Crystal, Space group, Case, Method, Remark, Result
ScPd, "Pnma, orthorhombic", -, r2SCAN, -, Sc 3d projected DOS at the Fermi level (states/eV per Sc atom) 0.73; Pd 4d projected DOS at the Fermi level (states/eV per Pd atom) 0.085
Zr3Ti3Ge2P, "P-62m, hexagonal", "neutral boron interstitial defect, 27-atom simulation cell", r2SCAN+SOC, -, density of electronic states g(E) within roughly 0.4 eV on either side of the Fermi level 0.469 states/eV per atom
Mo2OCl8, "C2/m, monoclinic", -, r2SCAN+U+rVV10, -, calculated band-gap energy 0.45 eV
Cd4ZnHgSe6, "Cm, monoclinic", -, r2SCAN, -, average electron effective mass 0.07 mₑ
La3LuAg4O4, "I4mm, tetragonal", -, PBEsol, -, cell volume per atom 19.6 Å3/atom
Ni2Te3, "R-3c, rhombohedral", -, HSE06, -, calculated band-gap energy 0.00 eV
amorphous Sb57Ga5Se38, -, -, r2SCAN+rVV10, a learned potential made the glass; its conductivities tend to be high, Cahill–Pohl κ_min at 300 K 0.28 W/(m K); Cahill minimum lattice thermal conductivity κ_min at high temperature 0.29 W/(m K); speed of sound (longitudinal) 2.41 km s⁻¹; shear wave speed 1.33 km s⁻¹
hexagonal NdGa2(10-11) on top of orthorhombic Sr2PdO3(001), -, -, r2SCAN+rVV10, -, minimum atom–atom distance between film and substrate 2.33 Å; interface dipole 1.60 eV
Sr3ZnCoO6, P-1, -, r2SCAN+U, -, effective mass of holes in a direction inclined at 7° to [110] 1.6 mₑ; hole mass 23° off the c-axis 6.8 mₑ; effective mass of holes in a direction inclined at 21° to [1−1−1] 11 mₑ
MnGaSe3, Cmc21, -, r2SCAN+rVV10, -, 11 component of the elastic stiffness tensor in Voigt notation 98.0 GPa; 12 component of the elastic stiffness tensor in Voigt notation 20.1 GPa; 13 component of the elastic stiffness tensor in Voigt notation 30.5 GPa; 22 component of the elastic stiffness tensor in Voigt notation 38.0 GPa; 23 component of the elastic stiffness tensor in Voigt notation 14.4 GPa; 33 component of the elastic stiffness tensor in Voigt notation 116 GPa
CaB2C2, "I4/mcm, tetragonal", -, r2SCAN, -, "frequency of the strongest IR mode 1118 cm-1; integrated molar absorption coefficient of the strongest IR band 10460 km/mol; summed IR intensity ΣI_IR 12199 km/mol; ω_LO,max 1272 cm-1"
a-Y0.8Al0.2O0.91N0.39/4H-SiC heterojunction, -, -, dielectric-dependent PBE0, a learned potential made the glass, "calculated E_g,ins 3.95 eV"
ordered GaSe0.75S0.25, "P63mc, hexagonal", -, r2SCAN+rVV10, -, conduction-band density-of-states effective mass 1.2 mₑ; effective density of states in the conduction band at 300 K 3.5e+19 per cm³; energy offset of the second conduction band from the first 0.00 eV; hole mass 0.43 mₑ; hole DOS effective mass 0.89 mₑ; effective DOS N_v (T = 300 K) 2.1e+19 per cm³
PdSe, P42/mbc, -, "a photovoltaic cell's simulation (drift-diffusion, with HSE06's gap and AMSET on r2SCAN's bands)", -, η_PV (638 nm laser illumination) 18.3 %; fill factor under 638 nm laser illumination 73 %; J_sc/P_in (638 nm laser) 515 mA/W; open-circuit voltage under 638 nm laser illumination 0.49 V
Ba2GeTe2Se2(001) surface, "P21/m, monoclinic", Ba termination above Te, r2SCAN+rVV10, -, specific surface energy 0.45 J m⁻²
IrPd2Al8, "C2/m, monoclinic", -, r2SCAN, -, main component V_zz of the EFG tensor at Pd 3.64 ×10²¹ V/m²; EFG asymmetry parameter η at the Pd site 0.64; magnitude of C_Q(Pd) 58.1 MHz; highest nuclear quadrupole resonance frequency of palladium 16.3 MHz
MgHg2ZnTe4, "Pmm2, orthorhombic", -, HSE06, -, ΔE_f -0.54 eV/atom
Y3Ni6Zn5, "Immm, orthorhombic", -, r2SCAN, -, rigidity modulus 40 GPa; elastic modulus 107 GPa
ordered Hf0.75Zr0.25O2, "R-3m, rhombohedral", at 5 GPa, LDA, -, calculated smallest direct gap 3.607 eV
gadolinium titanium tantalate, "P21/c, monoclinic", elements: metals, r2SCAN, -, lowest energy change on exchanging the positions of two dissimilar atoms 0.18 eV
K7N12Cl, "R-3, rhombohedral", -, r2SCAN, -, ΔE_f -0.37 eV/atom
Ti5Re24, "I-43m, cubic", -, r2SCAN, -, average net Bader charge per Ti atom 1.50 e; average net Bader charge per Re atom -0.31 e
CuCrHfS4, "Cm, monoclinic", -, HSE06, -, calculated minimum direct band gap 1.82 eV; calculated E_g (with SOC) 1.60 eV
HfTaFe2, "P4/mmm, tetragonal", -, r2SCAN, -, real relative permittivity (n² − k²) at 633 nm 6.8; imaginary part of the dielectric function at 633 nm 25
Cs2PbCu2Cl6, "C2/m, monoclinic", -, r2SCAN+rVV10, -, 5p orbital population per Cs atom (occupied states) 6.0; occupied Cs 5p band center relative to the valence band maximum -8.14 eV; 6s orbital population per Pb atom (occupied states) 2.0; occupied Pb 6s band center relative to the valence band maximum -7.29 eV; 6p orbital population per Pb atom (occupied states) 1.3; 3d orbital population per Cu atom (occupied states) 9.8
TiRhBi, "F-43m, cubic", -, r2SCAN, -, Fröhlich effective mass for holes 0.94 mₑ; m_e* (Fröhlich model) 0.76 mₑ
La3In4, "Cmcm, orthorhombic", -, r2SCAN, -, average Bader volume per La atom 27.4 Å^3; average Bader volume per In atom 33.7 Å^3
BaCaZn2Cd2, "P-3m1, trigonal", -, HSE06, -, calculated band-gap energy 0.00 eV
paramontroseite vanadium(IV) oxide(101) surface, "Pnma, orthorhombic", O termination above VO, r2SCAN, -, mean in-plane tensile surface stress -1.9 N/m
At2Br, C2, -, r2SCAN+rVV10, -, electron effective mass along a direction 2° from [001] 0.34 mₑ; electron m* (∥ b) 1.5 mₑ; m_e* at 2° from the (100) plane normal 4.4 mₑ
"In0.4375Al0.5Ga0.0625As0.1875P0.0625Sb0.75/In0.25Al0.25Ga0.5P0.25Sb0.75 interface, strained to GaSb (110)", -, -, HSE06+SOC, -, valence-band edge of the first layer above that of the second layer -0.027 eV; calculated E_g(second layer) 0.705 eV
Bi2ScO4I, "P4/mmm, tetragonal", -, r2SCAN, -, hull distance 56 meV/atom; cohesive energy E_c 4.63 eV/atom; density 7.74 g/cm^3; ΔE_f with SOC -1.864 eV/atom